{"formula": "ZnS(110) [F-43m] on AlGaN2(100) [Pmc2_1] [wurtzite (11-20)]", "xc": "r2SCAN+rVV10", "work per unit area to separate the interface into two free surfaces [J m-2]": 0.93, "minimum interfacial distance [Å]": 1.96, "interface dipole [eV]": 0.39}
{"formula": "ZnSe", "sg": "P42/mnm", "case": "+1.5% biaxial strain in the (100) plane", "xc": "GLLB-SC", "conduction-band effective mass [m_e]": 0.13, "observed": "unstrained ZnSe (zincblende, F-43m): electron mass 0.14 m_e"}
{"formula": "monoclinic Al3 As2 B1 N2", "sg": "Cm, monoclinic", "xc": "DFT (PBEsol)", "lowest Γ-point phonon frequency excluding acoustic modes (imaginary reported as negative) [cm^-1]": 87.16}
{"formula": "orthorhombic Cu1 Ir3 La4", "sg": "Pmm2, orthorhombic", "case": "neutral Cu on the Ir site (Cu(Ir)) (site 2 of 3), vs. pure elements, 32 atoms/cell", "xc": "MS-PBEl", "remark": "doubtful: it includes the strain energy of another functional's geometry", "formation energy E_f [eV]": 0.4}
{"formula": "triclinic Cu5 O13 Sc5", "sg": "P1, triclinic", "xc": "PBEsol+U", "remark": "signs depend on the cell's orientation", "piezoelectric charge coefficient d21 [pC/N]": -0.6, "piezoelectric charge coefficient d22 [pC/N]": 0.8, "piezoelectric charge coefficient d23 [pC/N]": 1.0, "piezoelectric charge coefficient d24 [pC/N]": -4.3, "piezoelectric charge coefficient d25 [pC/N]": 4.6, "piezoelectric charge coefficient d26 [pC/N]": 1.0}
{"formula": "Mg2Ir2Ge3", "sg": "C2/m", "xc": "r2SCAN meta-GGA", "colour parameter L*": 72, "redness (a*)": 2, "color parameter b*": 2, "colour coordinate C* (CIELAB)": 3}
{"formula": "tetragonal Au2 Ba1 Ga6", "sg": "P4/mmm, tetragonal", "xc": "r2SCAN meta-GGA", "remark": "metallic, and in good metals electrons carry most of the heat", "Pugh's ratio B/G": 2.56, "longitudinal wave speed cL [km s⁻¹]": 3.46, "shear wave velocity [km s⁻¹]": 1.75, "average elastic wave velocity vm [km s⁻¹]": 1.96, "Debye temperature θD [K]": 213, "amorphous limit of the lattice thermal conductivity [W/(m K)]": 0.51}
{"formula": "monoclinic Cu1 Li2 O4 Pd1", "sg": "P2/m, monoclinic", "xc": "r2SCAN meta-GGA", "computed band gap [eV]": 0.7}
{"formula": "Mg4FeO5", "sg": "P-1", "xc": "r2SCAN+U shifted to the HSE06 gap", "n(589 nm) nearly ⊥ ab": 1.81, "principal refractive index at 589 nm (42° from a)": 1.82, "refractive index for 589 nm light polarised at an angle of 43° to the b-axis": 1.84}
{"formula": "HgZn2Se2Te", "sg": "P3m1", "case": "neutral Te vacancy, 24-atom cell, from the pure elements", "xc": "HSE06 hybrid DFT", "remark": "doubtful: it includes the strain energy of another functional's geometry", "formation energy E_f [eV]": 1.9}
{"formula": "monoclinic C10H18F6N4Si", "sg": "P2_1/c, monoclinic", "xc": "r2SCAN+rVV10", "zz component of the Si electric-field-gradient tensor in its principal axis system [×10²¹ V/m²]": -0.30, "EFG asymmetry (Si)": 0.34}
{"formula": "Fe2(C2O4)(HPO4)2·2H2O", "sg": "P-1", "xc": "r2SCAN+U+rVV10", "E_form [eV per atom]": -1.6}
{"formula": "monoclinic C9H12O3S", "sg": "P2_1, monoclinic", "xc": "r2SCAN+rVV10", "energy above the convex hull [meV atom⁻¹]": 171, "cohesive energy (E_coh) [eV per atom]": 4.65, "calculated density [g/cm³]": 1.45}
{"formula": "In2Se2S", "sg": "C2/m", "case": "holes", "xc": "HSE06+SOC", "thermopower S with 1e+18 carriers/cm³ at 900 K [μV/K]": 757, "thermopower S with 1e+19 carriers/cm³ at 900 K [μV/K]": 559, "thermopower S with 1e+20 carriers/cm³ at 900 K [μV/K]": 361, "thermopower S with 1e+21 carriers/cm³ at 900 K [μV/K]": 166}
{"formula": "tetragonal calcium metatantalate", "sg": "P4/mmm, tetragonal", "xc": "DFT-LDA", "lowest Γ-point phonon frequency excluding acoustic modes (imaginary reported as negative) [cm^-1]": -57.47, "mean clamped-ion dielectric constant": 5.167, "direction-averaged n(0)": 2.273, "optical birefringence (extraordinary minus ordinary)": -0.005}
{"formula": "1H-CaAlSi", "xc": "r2SCAN meta-GGA", "superconducting gap Δ [meV]": 0.81, "relative spread of the superconducting gap [%]": 65, "superconducting London penetration depth [nm]": 62, "ξ [nm]": 99, "γ (with electron-phonon mass enhancement) [mJ/(K² mol of formula units)]": 4.2, "density of states at the Fermi level for both spins [per eV per atom]": 0.32}
{"formula": "Ga5O7(OH)", "sg": "P63mc", "xc": "r2SCAN meta-GGA", "remark": "without LO-TO splitting", "highest-frequency Γ mode without LO–TO splitting [cm^-1]": 3564}
{"formula": "orthorhombic Ag1 K1 S3 U1", "sg": "Cmcm, orthorhombic", "xc": "r2SCAN+rVV10 shifted to the HSE06 gap", "computed absorption onset energy minus bandgap [eV]": 0.23, "direct-transition absorption onset at α = 10 × 10⁴ cm⁻¹ [eV]": 2.60, "optical absorption coefficient for vertical transitions at a wavelength of 589 nm [per μm]": 0.00, "ideal solar cell efficiency for a 0.5 μm thick absorber with direct absorption only [%]": 12.3}
{"formula": "Rh(100) [Fm-3m] on top of PbTiO3(100) [Pm-3m]", "xc": "r2SCAN+rVV10 with HSE06 band edges", "remark": "this method failed a lab check: a barrier's change between two metals on one substrate", "barrier height ΦBn [eV]": 0.59, "barrier height ΦBp [eV]": 2.12}
{"formula": "trigonal lithium hexafluorozirconate", "sg": "P-31m, trigonal", "case": "electron transport", "xc": "HSE06+SOC", "remark": "The electrons are so heavy that they may hop rather than move in bands, which the calculation assumes", "thermopower S with 1e+18 carriers/cm³ at 300 K [μV/K]": -804, "thermopower S with 1e+19 carriers/cm³ at 300 K [μV/K]": -606, "thermopower S with 1e+20 carriers/cm³ at 300 K [μV/K]": -408, "thermopower S with 1e+21 carriers/cm³ at 300 K [μV/K]": -216}
{"formula": "monoclinic Al1 Fe2 Pt8", "sg": "C2/m, monoclinic", "xc": "r2SCAN meta-GGA", "site-projected magnetic moment of Fe [μB]": 3.42}
{"formula": "monoclinic Na1 S4 Si1 Y1", "sg": "P2_1, monoclinic", "xc": "HSE06 hybrid DFT", "computed band gap [eV]": 3.8}
{"formula": "GaAl4P5", "sg": "I-4", "xc": "DFT (PBEsol)", "K0 [GPa]": 87}
{"formula": "monoclinic Cu1 O5 Sr1 Te1", "sg": "C2/c, monoclinic", "xc": "r2SCAN+U", "computed min. direct gap [eV]": 1.67, "computed fundamental gap including spin–orbit effects [eV]": 1.61}
{"formula": "monoclinic Ag5 Ga1 Sn1", "sg": "C2/c, monoclinic", "xc": "Meep, on r2SCAN", "extinction ratio of the wire grid at 193 nm [dB]": 7.2, "transmission of the wire grid at 193 nm [%]": 20}
{"formula": "Dy2ZnS4", "sg": "Pnma", "case": "Al on Zn's site, in the growth that favours it most", "xc": "r2SCAN with HSE06 band edges", "remark": "further charges may be stable", "formation energy with the Fermi level at midgap [eV]": -0.72}
{"formula": "stannite copper zinc silicon selenide", "case": "neutral Cu monovacancy (V(Cu))", "xc": "r2SCAN meta-GGA", "vacancy-induced Δμ_tot [μB]": 0.00}
{"formula": "orthorhombic Ge2 O8 Ti1 Zr1", "sg": "Immm, orthorhombic", "case": "pressurized to 5 GPa", "xc": "rigid-ion Morse (force field)", "lowest Γ-point phonon frequency excluding acoustic modes (imaginary reported as negative) [cm^-1]": 172.5}
{"formula": "I-42d AgAlS2(101) on Fm-3m CaTe(100)", "xc": "r2SCAN+rVV10", "work per unit area to separate the interface into two free surfaces [J m-2]": 0.563, "minimum interfacial distance [Å]": 2.73, "interface dipole [eV]": 1.06}
{"formula": "orthorhombic Ta1 V5 W6", "sg": "Immm, orthorhombic", "xc": "r2SCAN meta-GGA", "unscreened Drude plasma frequency ħω_p [eV]": 7.05, "smallest eigenvalue of the unscreened plasma frequency tensor [eV]": 6.72, "total solar absorptance of an opaque surface [%]": 35, "visible light transmittance of a 10 nm film [%]": 18, "bandwidth of hyperbolic dispersion [eV]": 0.00, "mean imaginary dielectric constant ε₂ due to interband transitions at wavelengths of 800 to 2500 nm": 26}
{"formula": "monoclinic NaC2O3N2H3", "sg": "P2_1/m, monoclinic", "xc": "r2SCAN meta-GGA", "dimensionless Fröhlich coupling strength for electrons": 6.29, "Fröhlich α (holes)": 3.64, "binding energy of the hole polaron [meV]": 211, "hole polaron effective mass [m_e]": 4.6, "average LO phonon energy [meV]": 56}
{"formula": "Pb3Zn2S2Te3", "sg": "Imm2", "xc": "r2SCAN+SOC", "remark": "doubtful: the gap is so narrow that the bands may be crossed or inverted", "computed band gap [eV]": 0.0}